| Crystal | Space group | Functional | Result |
|---|---|---|---|
| IrCr2FeO8 | #65 | r²SCAN+U | mean Bader effective charge QB of Fe 1.95 e; mean Bader effective charge QB of Cr 2.05 e; mean Bader effective charge QB of Ir 2.15 e; mean Bader effective charge QB of O -1.03 e |
| Mg4Bi | I4/m | r²SCAN | mean Bader effective charge QB of Mg 0.67 e; mean Bader effective charge QB of Bi -2.70 e |
| ordered Sr0.5Ca0.5GaN | #99 | r²SCAN | mean Bader effective charge QB of Sr 1.44 e; mean Bader effective charge QB of Ca 1.49 e; mean Bader effective charge QB of Ga 0.30 e; mean Bader effective charge QB of N -1.76 e |
| SrTiGeO5 | C2/c | r²SCAN | mean Bader effective charge QB of Sr 1.66 e; mean Bader effective charge QB of Ti 2.39 e; mean Bader effective charge QB of Ge 2.45 e; mean Bader effective charge QB of O -1.30 e |
| Al2Rb2Si3S10 | #43 | r²SCAN+rVV10 | mean Bader effective charge QB of Rb 0.86 e; mean Bader effective charge QB of Al 2.34 e; mean Bader effective charge QB of Si 2.70 e; mean Bader effective charge QB of S -1.45 e |
| TaSe2 | P63mc | r²SCAN+rVV10 | mean Bader effective charge QB of Ta 1.72 e; mean Bader effective charge QB of Se -0.86 e |
| SrCaZnSn | F-43m | r²SCAN | mean Bader effective charge QB of Sr 1.29 e; mean Bader effective charge QB of Ca 1.34 e; mean Bader effective charge QB of Zn -0.74 e; mean Bader effective charge QB of Sn -1.89 e |
| SrIr4Si2 | P42/mnm | r²SCAN | mean Bader effective charge QB of Sr 1.35 e; mean Bader effective charge QB of Ir -0.73 e; mean Bader effective charge QB of Si 0.78 e |